{"compound": "Mg3BN3", "space_group": "P4/mmm, tetragonal", "system": "at a pressure of 5 GPa", "method": "PET-OMAD-S (machine-learned potential)", "lowest optical phonon frequency at Γ (imaginary shown as negative) [cm⁻¹]": 161.8, "mean coefficient of linear thermal expansion at T = 300 K [ppm/°C]": 10.10, "linear thermal expansion coefficient perpendicular to the c axis at 300 K [ppm/°C]": 12.62, "αc at 300 K [ppm/°C]": 5.055, "Grüneisen γ(300 K)": 1.435, "molar heat capacity at constant pressure and 300 K [J/(mol K)]": 122.85}
{"compound": "Sc3S", "space_group": "Cmcm", "method": "r2SCAN", "lowest optical phonon frequency at Γ (imaginary shown as negative) [cm⁻¹]": 129.3, "mean coefficient of linear thermal expansion at T = 300 K [ppm/°C]": 11.78, "Grüneisen γ(300 K)": 1.339, "molar heat capacity at constant pressure and 300 K [J/(mol K)]": 95.84, "entropy S at T = 298.15 K [J/(mol K)]": 115.12}
{"compound": "Cr3Si-type V3Ni", "method": "PBEsol", "lowest optical phonon frequency at Γ (imaginary shown as negative) [cm⁻¹]": 147.6, "mean coefficient of linear thermal expansion at T = 300 K [ppm/°C]": 7.193, "Grüneisen γ(300 K)": 1.467, "molar heat capacity at constant pressure and 300 K [J/(mol K)]": 95.68, "entropy S at T = 298.15 K [J/(mol K)]": 108.28}
{"compound": "CaBe2N2", "space_group": "I4/mcm, tetragonal", "method": "PBEsol", "lowest optical phonon frequency at Γ (imaginary shown as negative) [cm⁻¹]": 136.5, "mean coefficient of linear thermal expansion at T = 300 K [ppm/°C]": 10.52, "linear thermal expansion coefficient perpendicular to the c axis at 300 K [ppm/°C]": 1.895, "αc at 300 K [ppm/°C]": 27.78, "Grüneisen γ(300 K)": 1.209, "molar heat capacity at constant pressure and 300 K [J/(mol K)]": 78.25}
{"compound": "Ca3STe2", "space_group": "P-3m1, trigonal", "method": "PET-OMAD-S (machine-learned potential)", "lowest optical phonon frequency at Γ (imaginary shown as negative) [cm⁻¹]": 76.99, "mean coefficient of linear thermal expansion at T = 300 K [ppm/°C]": 15.63, "linear thermal expansion coefficient perpendicular to the c axis at 300 K [ppm/°C]": 16.67, "αc at 300 K [ppm/°C]": 13.57, "Grüneisen γ(300 K)": 1.473, "molar heat capacity at constant pressure and 300 K [J/(mol K)]": 146.04}
{"compound": "Sc4P3Se", "space_group": "Pm-3m", "method": "r2SCAN", "lowest optical phonon frequency at Γ (imaginary shown as negative) [cm⁻¹]": 121.4, "mean coefficient of linear thermal expansion at T = 300 K [ppm/°C]": 10.09, "Grüneisen γ(300 K)": 1.568, "molar heat capacity at constant pressure and 300 K [J/(mol K)]": 183.44, "entropy S at T = 298.15 K [J/(mol K)]": 201.92}
{"compound": "NbPt", "space_group": "P4/mmm, tetragonal", "method": "PBEsol", "lowest optical phonon frequency at Γ (imaginary shown as negative) [cm⁻¹]": 144.7, "mean coefficient of linear thermal expansion at T = 300 K [ppm/°C]": 7.297, "linear thermal expansion coefficient perpendicular to the c axis at 300 K [ppm/°C]": 7.960, "αc at 300 K [ppm/°C]": 5.971, "Grüneisen γ(300 K)": 2.228, "molar heat capacity at constant pressure and 300 K [J/(mol K)]": 48.98}
{"compound": "MgScIrNi", "space_group": "F-43m, cubic", "method": "PBEsol", "lowest optical phonon frequency at Γ (imaginary shown as negative) [cm⁻¹]": 141.0, "mean coefficient of linear thermal expansion at T = 300 K [ppm/°C]": 10.84, "Grüneisen γ(300 K)": 1.749, "molar heat capacity at constant pressure and 300 K [J/(mol K)]": 94.60, "entropy S at T = 298.15 K [J/(mol K)]": 124.36}
{"compound": "Mg2YAs2", "space_group": "P-3m1, trigonal", "method": "r2SCAN", "lowest optical phonon frequency at Γ (imaginary shown as negative) [cm⁻¹]": 129.0, "mean coefficient of linear thermal expansion at T = 300 K [ppm/°C]": 12.64, "Grüneisen γ(300 K)": 1.529, "molar heat capacity at constant pressure and 300 K [J/(mol K)]": 119.05, "entropy S at T = 298.15 K [J/(mol K)]": 161.00}
{"compound": "Mg2AgAlS4", "space_group": "I-42m, tetragonal", "method": "PET-OMAD-S (machine-learned potential)", "lowest optical phonon frequency at Γ (imaginary shown as negative) [cm⁻¹]": 66.84, "mean coefficient of linear thermal expansion at T = 300 K [ppm/°C]": 4.931, "Grüneisen γ(300 K)": 0.547, "molar heat capacity at constant pressure and 300 K [J/(mol K)]": 176.08, "entropy S at T = 298.15 K [J/(mol K)]": 229.60}
{"compound": "Pd2AuAl", "space_group": "P4/mmm, tetragonal", "method": "r2SCAN", "lowest optical phonon frequency at Γ (imaginary shown as negative) [cm⁻¹]": 85.08, "mean coefficient of linear thermal expansion at T = 300 K [ppm/°C]": 12.41, "Grüneisen γ(300 K)": 2.390, "molar heat capacity at constant pressure and 300 K [J/(mol K)]": 97.36, "entropy S at T = 298.15 K [J/(mol K)]": 144.84}
{"compound": "In3P2As", "space_group": "Imm2, orthorhombic", "method": "PET-OMAD-S (machine-learned potential)", "lowest optical phonon frequency at Γ (imaginary shown as negative) [cm⁻¹]": 58.28, "mean coefficient of linear thermal expansion at T = 300 K [ppm/°C]": 4.476, "Grüneisen γ(300 K)": 0.563, "molar heat capacity at constant pressure and 300 K [J/(mol K)]": 138.36, "entropy S at T = 298.15 K [J/(mol K)]": 206.70}
{"compound": "ordered Sn0.25Si0.75", "space_group": "Cmcm, orthorhombic", "method": "r2SCAN", "lowest optical phonon frequency at Γ (imaginary shown as negative) [cm⁻¹]": 61.58, "mean coefficient of linear thermal expansion at T = 300 K [ppm/°C]": 3.770, "Grüneisen γ(300 K)": 0.591, "molar heat capacity at constant pressure and 300 K [J/(mol K)]": 21.14, "entropy S at T = 298.15 K [J/(mol K)]": 24.46}
{"compound": "ordered Mg0.5Zn0.5O", "space_group": "P-4m2, tetragonal", "method": "PBEsol", "lowest optical phonon frequency at Γ (imaginary shown as negative) [cm⁻¹]": 181.2, "mean coefficient of linear thermal expansion at T = 300 K [ppm/°C]": 4.335, "Grüneisen γ(300 K)": 0.642, "molar heat capacity at constant pressure and 300 K [J/(mol K)]": 38.42, "entropy S at T = 298.15 K [J/(mol K)]": 37.58}
{"compound": "CuSbSn", "space_group": "F-43m, cubic", "method": "PET-OMAD-S (machine-learned potential)", "lowest optical phonon frequency at Γ (imaginary shown as negative) [cm⁻¹]": 98.14, "mean coefficient of linear thermal expansion at T = 300 K [ppm/°C]": 13.69, "Grüneisen γ(300 K)": 1.653, "molar heat capacity at constant pressure and 300 K [J/(mol K)]": 74.88, "entropy S at T = 298.15 K [J/(mol K)]": 139.74}
{"compound": "Ni2Si3", "space_group": "P63/mmc, hexagonal", "method": "r2SCAN", "lowest optical phonon frequency at Γ (imaginary shown as negative) [cm⁻¹]": 104.1, "mean coefficient of linear thermal expansion at T = 300 K [ppm/°C]": 9.272, "Grüneisen γ(300 K)": 1.702, "molar heat capacity at constant pressure and 300 K [J/(mol K)]": 109.95, "entropy S at T = 298.15 K [J/(mol K)]": 114.30}